DFT results

Q: What does DFT-r2SCAN give for CdPb2S2Se in I4/mmm, no. 139?
A: The volume is 25.6 Å3/atom.

Q: What does PET-MAD-S 1.6 (machine-learned potential) give for ScGaAl2N4 in P4mm, no. 99 (uniaxially strained by +2% along [001])?
A: The volume is 9.5 Å3/atom.

Task: estimate the PBE+D3(BJ) result for delta-HAlO2 in Pmn21, no. 31 (+3% biaxial strain parallel to (001), zero out-of-plane strain).
Answer: CBM effective mass 0.37 m₀

Task: estimate the DFT-PBEsol result for copper aluminum ditelluride in I-42d, no. 122.
Answer: density 5.333 g/cm^3, mean nearest-neighbour (NN) spacing 2.575 Å, a-axis length 6.002 Å, cell length c 11.95 Å and mean bond length between the Cu site and its 4 nearest neighbours 2.553 Å
As measured, it has a density of 5.5 g/cm³ (chalcopyrite) and a = 5.93 Å.

Q: What does SCAN give for TiMoTe4 in P21/m, no. 11 (biaxially strained by -1.5% in the (001) plane)?
A: The density of states N(E) averaged over approximately EF ± 0.4 eV is 0.391 states/eV per atom.

Q: What does DFT-r2SCAN give for Li2BiSbO6 in R3?
A: The electron Fröhlich coupling constant α is 1.80, the Eb of the large electron polaron is 121.6 meV, the Fröhlich coupling constant for holes is 7.03, the average LO phonon energy is 66 meV, the electronic dielectric constant used for the polaron calculation is 3.91 and the static dielectric constant ε0 in the Fröhlich polaron model is 11.8.

Q: What does DFT-r2SCAN give for YAl in Pm-3m?
A: The hyperbolic bandwidth is 0.00 eV, the metric chroma (C*) is 3, the L* is 83, the color coordinate a* is -1, the b* value is 3 and the minimum principal-axis plasma energy ħω_p,min is 3.77 eV.

Task: estimate the DFT-PBE result for TlFeCl4 in Pmn21.
Answer: density 3.19 g/cm^3 and cohesive energy (E_coh) 3.06 eV/atom